ZrAgSn [P63mc, no. 186] was studied in HSE06, where its cell volume (6 atoms) equals 123.8 Å³.